Simulation summary

[DFT (r2SCAN)] monoclinic Ge2RuZr2 (#12): density = 7.98 g/cm³, energy above competing phases = 60 meV/atom, cohesive energy = 5.89 eV/atom, states at Fermi level = 0.36 per eV per atom
[r²SCAN+U] trigonal MnO6TeZn (#163): net magnetic moment = 0.00 μB per atom
[DFT (r2SCAN)] monoclinic F7PuZr (#4): volume = 16.9 Å³ per atom
[DFT (r2SCAN)] tetragonal Ir3La2NiSb4 (#115): states at the Fermi level = 0.64 per eV per atom
[r²SCAN+rVV10] orthorhombic OSe3Sn4 (#31): formation energy = -0.60 eV per atom
[DFT (r2SCAN)] tetragonal Mg30NaO32Y (#123): density = 3.67 g/cm³, energy above competing phases = 32 meV/atom, cohesive energy = 5.25 eV/atom
[vdW-DF-cx] tetragonal AuFePd2 (#123): net magnetic moment = 0.89 μB per atom
[DFT (r2SCAN)] monoclinic ordered Sn0.25Ge0.75O2 (#10): lowest optical phonon at the zone centre (negative if imaginary) = 138.8 cm⁻¹, mean lattice thermal conductivity at 300 K = 30.23 W/(m K), mean lattice thermal conductivity at 300 K with a single isotope of each element = 31.51 W/(m K)
[r²SCAN + SOC] Zn2PtO4 (P4322), holes (remark: The holes are so heavy that they may hop rather than move in bands, which the calculation assumes): highest power factor over relaxation time (300 K) = 5.5 ×10¹⁰ W/(m K² s), highest power factor over relaxation time (600 K) = 8.0 ×10¹⁰ W/(m K² s), highest power factor over relaxation time (900 K) = 8.3 ×10¹⁰ W/(m K² s)
[DFT-PBEsol] hexagonal O2Si (#182), +2.4% strain along [0001], no Poisson relaxation: lowest optical phonon at the zone centre (negative if imaginary) = 41.17 cm⁻¹
[GW (G₀W₀@r²SCAN)] rhombohedral ordered AlP0.5As0.5 (#160), biaxially strained by -0.8% in the (10-10) plane: calculated smallest direct gap = 3.106 eV
[rev-vdW-DF2] Nb3MoSe8 (Pm): net magnetic moment = 0.00 μB per atom
[r²SCAN+rVV10] monoclinic BiLa3NP (#11): field gradient Vzz (N) = -1.36 ×10²¹ V/m², field gradient's asymmetry (N) = 0.24, quadrupole coupling size (N) = 0.674 MHz, highest NQR line (N) = 0.546 MHz
[DFT (r2SCAN)] monoclinic IrNiY3 (#12) (remark: metallic, and in good metals electrons carry most of the heat): bulk over shear modulus = 3.47, longitudinal sound speed = 3.71 km/s, transverse sound speed = 1.69 km/s, mean sound speed = 1.91 km/s, Debye temperature = 200 K, minimum lattice thermal conductivity = 0.49 W/(m K)
[DFT (r2SCAN)] tetragonal NbSiY (#129): formation energy = -0.72 eV per atom
[r²SCAN with HSE06 band edges] monoclinic N10Si7Sr (#7), O at the N position (O(N)), Wyckoff site 2a, (x, y, z) = (0.2, 0.16, 0.33), atomic chemical potentials minimizing the defect formation energy: formation energy with Fermi level at valence band top (charge +1) = -2.26 eV, formation energy with Fermi level at valence band top (charge 0) = 2.21 eV, formation energy with Fermi level at valence band top (charge -1) = 5.59 eV
[vdW-DF] Ti3Ru (P4/mmm) (remark: doubtful: it includes the strain energy of another functional's geometry): formation energy = -0.36 eV per atom
[PET-MAD-S 1.6 (machine-learned potential)] CdPbN2 (I-42d): elastic constant C44 = 59.49 GPa, Poisson's ratio (Hill average) = 0.341, longitudinal speed of sound in a polycrystal = 4.249 km/s, transverse speed of sound in a polycrystal = 2.087 km/s, elastic Debye temperature = 270.9 K
[DFT (r2SCAN)] Ga2SeO6 (P42/mnm): mean Bader basin volume (Ga) = 6.8 Å³, mean Bader basin volume (Se) = 6.3 Å³, mean Bader basin volume (O) = 11.1 Å³
[r²SCAN + SOC] tetragonal O8PVY2 (#119), conduction electrons: Seebeck coefficient at 900 K (doping 1e+18 per cm³) = -725 μV/K, Seebeck coefficient at 900 K (doping 1e+19 per cm³) = -527 μV/K, Seebeck coefficient at 900 K (doping 1e+20 per cm³) = -330 μV/K, Seebeck coefficient at 900 K (doping 1e+21 per cm³) = -146 μV/K
[optB88-vdW] orthorhombic Ga2LaPdPt (#67): density of states within about 0.4 eV of the Fermi level = 0.591 states/eV per atom
[r²SCAN+U] monoclinic Cu2NiO4 (#15): energy above hull = 75 meV/atom, density = 6.11 g/cm³
[DFT (r2SCAN)] tetragonal CaN2SrZn (#107): largest longitudinal e = 0.60 C/m², largest longitudinal d = 4.3 pC/N, largest shear d = 6.5 pC/N, size of hydrostatic d = 2.2 pC/N, largest longitudinal g = 31.9 mV m/N, largest thickness coupling k2 = 1.3 %
[hybrid DFT (HSE06)] monoclinic CoCs5O5RbZn (#8): calculated band gap = 2.38 eV